Calculated properties

| Compound | Symmetry | Case | Theory | E(ε) − E(0) [meV atom⁻¹] | ⟨σ_∥⟩ (tension positive) [GPa] |
|---|---|---|---|---|---|
| Zr3GeO8 | I-42m | (110) biaxial strain, ε = +1% | r2SCAN | 2.393 | 3.422 |